Simulation summary

Task: estimate the r2SCAN result for Fe4Al3 (space group #139).
Answer: fraction of the positive contribution to thermal expansion canceled by modes with negative Grüneisen parameters at 300 K (r2SCAN) 0.00 % and mean linear thermal expansion coefficient at 300 K within the full quasi-harmonic approximation (r2SCAN) 11.8 ppm/K